Simulation summary

HSE06 gives substitutional vanadium on the Mg site in silver magnesium gallium selenide AgMgGaSe3 in Cm, monoclinic a (0/+) CTL above the VBM of 0.52 eV and a (0/+) CTL below the CBM of 0.78 eV.
r2SCAN+rVV10 gives the barium copper tantalum sulfide BaCuTaS4 in P21/m, monoclinic a b-axis hole effective mass of 0.59 m₀, a hole effective mass mh* at 4° from [100] of 2.0 m₀ and a hole effective mass at 4° from the normal to the ab plane of 4.1 m₀.
r2SCAN predicts that the terbium scandium selenide Tb4Sc3Se7 in R-3m, rhombohedral has a rigidity modulus of 39 GPa and a Young's modulus (Y) of 101 GPa.
r2SCAN gives Ni5RuZn4 intermetallic in P4/mmm, tetragonal an average Bader volume of Ni of 11.6 Å^3, an average Bader volume of Ru of 13.9 Å^3 and an average Bader volume of Zn of 11.1 Å^3.
r2SCAN with HSE06 band edges predicts that the Ti_Ta defect in strontium rhodium tantalum oxide Sr4RhTaO8 in Cmmm, orthorhombic (at the chemical potential limit most favorable to the defect) (remark: further charges may be stable) has a defect formation energy of the -1 charge state for EF at the valence band edge of 0.72 eV and a defect formation energy of the -2 charge state for EF at the valence band edge of 4.74 eV.
optB86b-vdW predicts that 4H-PbI2 has a magnetic moment of 0.00 μB/atom.
r2SCAN+rVV10 predicts that Ge1 Hg10 S8 Tc1 Te4 in P1, triclinic has a V/N of 27.1 Å3/atom.
r2SCAN predicts that Nb2PdPt in Cmmm has an optical absorption per unit volume of a small spherical particle in water between 400 and 700 nm of 14 μm²/μm³ and an optical absorption per unit volume of a small spherical particle in water between 700 and 1350 nm of 3.8 μm²/μm³.
HSE06 gives the strontium palladium phosphide SrPdP in I41md, tetragonal (under uniaxial strain of -1.5% in the [100] direction) a frequency of the lowest Γ-point optical mode (negative values denote imaginary frequencies) of 95.12 cm-1.
HSE06 gives Cu2InO4 in I41/a a computed lowest direct bandgap of 1.83 eV.
revPBE+D3 gives pyrite-type RuSe2 a heat of formation of -0.51 eV/atom. When RuSe2 (Pa-3) is measured, the formation enthalpy is -161.5 kJ/mol (pyrite type, 298 K).
r2SCAN+rVV10 gives Ce1 Cs1 Po2 in R-3m, rhombohedral an atomization energy per atom of 3.93 eV/atom and a density of 6.43 g/cc.
HSE06 gives the cesium lead chromium bromide CsPb2CrBr8 in P-1, triclinic a size of the largest magnetic moment inside any chromium atomic sphere of 2.92 μB.
r2SCAN gives Ga1 N4 P1 Zn2 in I-4, tetragonal (600 K) a 50% thermal conductivity accumulation frequency of 82 cm-1 and a 90% thermal conductivity accumulation frequency of 137 cm-1.
r2SCAN gives As4 Be2 Si1 Sn1 in I-4, tetragonal an electron eff. mass (ab plane) of 0.27 m₀ and a conduction-band effective mass along c of 0.66 m₀.
r2SCAN predicts that the cerium tungsten nitride Ce3WN6 in Cmc21, orthorhombic has a c-axis hole effective mass of 1.4 m₀, a b-axis hole effective mass of 4.3 m₀ and an effective mass of holes in the a direction of 9.8 m₀.
r2SCAN predicts that GeSi in Pmma has a band center of the strongest IR absorption of 331 cm-1, a maximum IR mode intensity of 0.52 km/mol, a total infrared intensity of 1.19 km/mol and a highest longitudinal-optic (LO) polar mode frequency of 371 cm-1.
PBEsol predicts that MnCu2Ga in Fm-3m has a heat of formation of -0.03 eV/atom.
r2SCAN predicts that Pd2Pt3 intermetallic in I4/mmm, tetragonal has a magnetic moment of 0.33 μB/atom.
r2SCAN predicts that the mercury magnesium telluride Hg5Mg2Te7 in R-3m, rhombohedral (remark: doubtful: the average over energy may be far from the value at the Fermi level itself, and can even change the other way) has a N(E) within ~0.4 eV of EF of 0.416 states/eV per atom.
GFN1-xTB (tight binding) predicts that S5 Se2 Te1 Zr4 in P3m1, trigonal (at 8 GPa) (remark: doubtful: it relaxed to a cell whose proportions differ from the given one's by over 8%) has a N(E) within ~0.4 eV of EF of 0.889 states/eV per atom.
rVV10 predicts that the Br_S defect (site 5 of 5) in S5 Se1 Te2 Zr4 in Pm, monoclinic (substituted fraction x = 1/15) has a N(E) within ~0.4 eV of EF of 0.320 states/eV per atom.
PBEsol gives the barium cobalt silicide BaCo2Si2 in I4/mmm, tetragonal a single-crystal elastic constant C33 of 80.84 GPa, a single-crystal elastic constant C44 of 62.32 GPa, a ħω_p (directional average) of 3.044 eV, an ωp (basal plane) of 2.654 eV, a Drude plasma frequency for light polarized along c of 3.703 eV and a directionally averaged resistivity–mean free path product of 23.82 10⁻¹⁶ Ω m².
r2SCAN+rVV10 gives Cr1 S1 Se1 in P21/m, monoclinic a heat of formation of -0.72 eV/atom.
r2SCAN predicts that Al3 Ge2 Rh1 Sc1 Y2 in Amm2, orthorhombic has an Al 3p electron count per atom (filled states) of 2.2, a mean energy of the filled aluminum 3p states measured from the Fermi level of -3.64 eV, a Ge 4s electron count per atom (filled states) of 1.3, a mean energy of the filled germanium 4s states measured from the Fermi level of -9.31 eV, a Ge 4p electron count per atom (filled states) of 3.1 and a mean energy of the filled germanium 4p states measured from the Fermi level of -3.18 eV.
r2SCAN+rVV10 predicts that tetragonal TaO2(100) on a hexagonal CaP(10-10) substrate (remark: this method failed a lab check: work of separation) has a work per unit area to separate the interface into two free surfaces of 1.64 J m⁻².
r2SCAN+rVV10 gives Cs1 Rb1 S3 Si1 in C2/m, monoclinic a V/N of 30.7 Å3/atom.
r2SCAN predicts that CoIr5Al6 intermetallic in Cmmm, orthorhombic has a Co 3d electron count per atom (filled states) of 8.0, a mean energy of the filled cobalt 3d states measured from the Fermi level of -2.14 eV, an Ir 5d electron count per atom (filled states) of 8.2, a mean energy of the filled iridium 5d states measured from the Fermi level of -3.84 eV, an Al 3p electron count per atom (filled states) of 2.2 and a mean energy of the filled aluminum 3p states measured from the Fermi level of -5.21 eV.
r2SCAN gives Mn3Sn2Ge in P6/mmm a C11 of 213 GPa, a C12 of 78.4 GPa, a C13 of 29.6 GPa, a C33 of 169 GPa and a C44 of 55.0 GPa.
r2SCAN predicts that InTa3O9 in Pnma has a computed direct band gap with SOC of 2.96 eV.
r2SCAN+rVV10 predicts that TlPdCl6 in C2/m has an in-plane electron mass of 2.1 m₀, a density-of-states mass of conduction electrons of 7.0 m₀, an electron effective density of states (Nc) at 300 K of 4.6e+20 cm⁻³, a CB1–CB2 separation within the CBM spin channel of 0.00 eV, an effective mass (holes) of 5.4 m₀ and a hole effective mass parallel to the layers of 3.6 m₀.
r2SCAN gives Pd2Pt3Cu2 intermetallic in C2/m, monoclinic a Pd 4d PDOS at EF (states/eV/Pd atom) of 0.99, a Pt 5d PDOS at EF (states/eV/Pt atom) of 1.22 and a Cu 3d PDOS at EF (states/eV/Cu atom) of 0.27.